Calculated properties

| crystal | symmetry | method | result |
|---|---|---|---|
| Cs4ZnP2 | No. 166 | MACE-MPA-0+D3(BJ) (machine-learned potential) | volume of the unit cell (hexagonal axes) 852.6 Å³; number of atoms in the cell 21 |
| PbZr$_3$ | I$\bar{4}$ | r2SCAN meta-GGA | unit-cell volume (Z = 8) 772.5 Å³; volume per atom 24.14 Å³ |